Q: What does HSEsol give for SnAl2CdO6 (space group P-3m1)?
A: The theoretical E_gap is 0.4 eV.

Q: What does r2SCAN+rVV10, harmonic give for trifluorosulfonium tetrafluoroborate ((SF3)(BF4)) (space group P31c)?
A: The softest optical mode frequency at the Γ point (r2SCAN, negative for an unstable mode) is 14 cm-1, the r2SCAN frequency of the highest-lying Γ phonon before the LO-TO correction is 1188 cm-1, the lowest wavenumber of the cell-doubling phonons calculated with r2SCAN (negative if imaginary) is -9 cm-1 and the highest lattice vibrational frequency from the r2SCAN meta-GGA is 1193 cm-1.

Q: What does r²SCAN give for Ag2Zr2GeSiAs2 (space group P-4m2)?
A: The unscreened intraband plasma energy is 3.62 eV, the smallest principal Drude plasma energy ħω_p is 1.67 eV, the energy of the lowest plasmon mode is 16.94 eV, the solar absorptance of an opaque sample is 48 %, the visible light transmittance of a 10 nm film is 23 % and the hyperbolic bandwidth is 0.06 eV.

Task: estimate the r²SCAN result for CrMo2Si (space group Ama2).
Answer: chromium electric field gradient (Vzz) -0.75 ×10²¹ V/m², EFG asymmetry (Cr) 0.62, size of the Cr NMR quadrupolar coupling CQ 2.71 MHz, maximum chromium nuclear quadrupole resonance (NQR) frequency 1.44 MHz, silicon electric field gradient (Vzz) -0.86 ×10²¹ V/m² and EFG asymmetry (Si) 0.68

Q: What does r2SCAN+rVV10 with HSE06 band edges give for a film of Cu15Si4 (100) (I-43d) on lanthanum phosphide (100) (Fm-3m) (remark: this method failed a lab check: a barrier's change between two metals on one substrate)?
A: The Ec − EF at the interface is -0.391 eV and the EF − Ev at the interface is 0.465 eV.

Task: estimate the HSE result for Zn4CdSe2Te3 (space group R3m) (-2% uniaxial strain along [1-100]).
Answer: theoretical lowest direct bandgap 1.006 eV, strain-induced change in total energy 2.128 meV/atom and tension-positive uniaxial stress -1.218 GPa

Task: estimate the r²SCAN result for Mg3Ba (space group Fm-3m).
Answer: R(450 nm) 65 %, R(550 nm) 61 %, R(633 nm) 60 % and R(650 nm) 59 %

Task: estimate the r²SCAN result for the (001) surface of Sr2ScO3F (space group P4/nmm) (ending in F over Sr).
Answer: direction-averaged surface stress (tensile positive) 1.1 N/m

Q: What does r2SCAN+rVV10 give for amorphous Se0.44Ge0.31Si0.13In0.12 (remark: a learned potential made the glass)?
A: The harmonic specific heat at 100 K is 0.220 J/g·K, the harmonic specific heat at 150 K is 0.265 J/g·K, the harmonic specific heat at 200 K is 0.289 J/g·K, the harmonic specific heat at 250 K is 0.303 J/g·K, the harmonic specific heat at room temperature is 0.312 J/g·K and the harmonic specific heat at 400 K is 0.321 J/g·K.

Q: What does r²SCAN give for MgB2C2 (space group Pnnm) (at 300 K)?
A: The median speed of heat-carrying phonons along the highest-κ direction is 7.2 km/s and the median lifetime of heat-carrying phonons along the direction of highest thermal conductivity is 3.4 ps.

Task: estimate the GGA-PBEsol result for Zn2HgS3 (space group Imm2).
Answer: unit-cell parameter a 3.878 Å, lattice parameter b 11.70 Å, length of lattice vector c 5.556 Å, D_calc 5.634 g cm⁻³ and average nearest-neighbor distance 2.352 Å

Q: What does HSE give for Nb on Al's site in amorphous MgAl2O4 (mean over sites) (remark: this method missed its lab check; a learned potential made the glass)?
A: The unrelaxed charge transition level from E_VBM, -1 → 0 in the -1 geometry is 3.25 eV and the vertical charge transition level below the CBM, charge -1 to 0 is 1.92 eV.

Q: What does r²SCAN give for barium metaplumbate (BaPbO3) (space group Imma)?
A: The r2SCAN band gap before spin-orbit correction is 0.29 eV.

Task: estimate the r2SCAN+rVV10 result for Au2KCs3Sb2 (space group Pm).
Answer: average partial charge on cesium by Bader partitioning 0.71 e, average partial charge on potassium by Bader partitioning 0.77 e, average partial charge on gold by Bader partitioning -0.71 e and average partial charge on antimony by Bader partitioning -0.74 e

Task: estimate the vdW-DF2 result for Mg4MnSe2Te3 (space group Imm2) (on the lattice of Cd4MnSe2Te3).
Answer: highest spin magnetic moment among all atomic sites 4.249 μB

Q: What does r2SCAN+rVV10 give for amorphous hafnium silicon oxynitride (Hf0.65Si0.35O0.8N0.8) (remark: a learned potential made the glass)?
A: The material density is 7.74 g cm⁻³.

Q: What does r²SCAN give for Zn8PdNi2 (space group Cmmm)?
A: The CIELAB lightness L* is 79, the CIELAB a* is 8, the CIELAB b* is 5 and the CIELAB chroma C* is 9.

Q: What does r2SCAN+rVV10 give for VRbFrSe3 (space group C2/m)?
A: The E_above_hull is 9 meV/atom, the D_calc is 4.66 g cm⁻³ and the SOC-corrected formation energy is -1.243 eV/atom.

Q: What does r²SCAN give for scandium digermanide (ScGe2) (space group Cmcm)?
A: The superconducting energy gap is 0.18 meV, the relative variation of the superconducting energy gap Δ is 43 %, the London penetration depth λL is 43 nm, the superconducting coherence length is 580 nm, the electronic heat capacity coefficient renormalised by electron-phonon coupling is 3.9 mJ/(K² mol of formula units) and the spin-summed density of states at the Fermi energy is 0.37 per eV per atom.

Task: estimate the r²SCAN result for GaZn2Sr2 (space group C2/c).
Answer: strontium electric field gradient (Vzz) 4.45 ×10²¹ V/m², EFG asymmetry (Sr) 0.45, size of the Sr NMR quadrupolar coupling CQ 32.8 MHz, maximum strontium nuclear quadrupole resonance (NQR) frequency 5.37 MHz, zinc electric field gradient (Vzz) 3.17 ×10²¹ V/m² and EFG asymmetry (Zn) 0.75

Q: What does r²SCAN give for the Ag 3d level in silver aluminate (AgAlO2) (space group P6_3/mmc) (reference: silver, in space group 225)?
A: The binding energy EB (E_VBM = 0) is 367.59 eV, the ΔBE is -0.71 eV, the initial-state contribution to the core-level shift is -1.46 eV and the final-state contribution to the CLS is 0.75 eV.

Q: What does r²SCAN give for InAgSiS4 (space group I-4)?
A: The largest linear electro-optic coefficient is 6.07 pm/V, the (n³r)_max is 76.5 pm/V and the maximum electro-optic figure of merit n³r/ε (ε along the field) is 8.81 pm/V.

Task: estimate the r²SCAN result for Al4PdSc (space group Cmcm).
Answer: scandium 3d occupation number per atom 1.9, Sc 3d-band center vs. EF (occupied states) -1.89 eV, palladium 4d occupation number per atom 9.3, Pd 4d-band center vs. EF (occupied states) -4.71 eV, aluminum 3p occupation number per atom 2.2 and Al 3p-band center vs. EF (occupied states) -3.62 eV

Q: What does r2SCAN+U give for R-phase bismuth ferrite?
A: The one-dimensional r.m.s. amplitude of vibration of bismuth atoms at 0 K is 0.033 Å, the one-dimensional r.m.s. amplitude of vibration of iron atoms at 0 K is 0.039 Å and the one-dimensional r.m.s. amplitude of vibration of oxygen atoms at 0 K is 0.058 Å.

Q: What does r²SCAN give for Heusler MgNi2In (space group Fm-3m)?
A: The ε″ (interband, 3 eV) is 14 and the ε″ (interband, 5 eV) is 6.5.

Task: estimate the r2SCAN+rVV10 result for CoLa2S (space group Cmcm).
Answer: Co–Co nearest-neighbor distance 2.28 Å, first-neighbor distance r(La–S) 2.90 Å and first-neighbor distance r(La–Co) 2.98 Å

Task: estimate the r²SCAN result for PrNiGa (space group Pnma).
Answer: ħω_ph at 50% of cumulative ρ(77 K) 10 meV

Q: What does r2SCAN+rVV10 give for ytterbium(II) bromide (YbBr2) (space group Pnnm)?
A: The rigidity modulus is 12.5 GPa, the elastic modulus is 32.5 GPa, the Poisson coefficient is 0.30, the D_calc is 5.81 g cm⁻³, the bulk modulus is 26.8 GPa and the elastic anisotropy index Aᵁ is 1.5.

Task: estimate the HSE result for Y2Sc2Te3Se2S2 (space group P2/m).
Answer: theoretical E_gap 0.6 eV

Task: estimate the HSE result for ScGa2AlO6 (space group C2/c).
Answer: theoretical min. direct gap 5.08 eV and theoretical band gap including spin-orbit coupling 5.00 eV

Q: What does r²SCAN give for Sc3Sn7 (space group Cmmm)?
A: The C_abs/V of a small sphere in water (400–700 nm) is 11 μm²/μm³ and the C_abs/V of a small sphere in water (700–1350 nm) is 3.1 μm²/μm³.

Task: estimate the r2SCAN with HSE06 band edges result for O on Te's site in OsTe2 (space group Pnnm) (remark: further charges may be stable).
Answer: (2+/0) charge transition level above the VBM 0.03 eV, (2+/0) charge transition level below the CBM 1.09 eV, (0/-) charge transition level above the VBM 0.94 eV and (0/-) charge transition level below the CBM 0.19 eV